Compound & Symmetry & System & Method & Result \\
\hline
Cs2PtC2 & P-3m1 & interstitial H, in the growth that favours it most & r²SCAN with HSE06 band edges & formation energy with the Fermi level at midgap 1.33 eV \\
trigonal Al3 As2 P1 & P3m1 & P = 6 GPa & PBEsol & lowest q = 0 optical phonon frequency ν$_{opt}$ (minus sign if imaginary) 56.88 cm-1; average κ$_{L}$ at 300 K 38.90 W/(m·K); lattice thermal conductivity perpendicular to the c axis at 300 K 41.35 W/(m·K); c-axis component of the lattice thermal conductivity tensor at 300 K 33.99 W/(m·K); mean phonon thermal conductivity κ$_{ph}$ at 300 K, excluding phonon-isotope scattering 38.90 W/(m·K) \\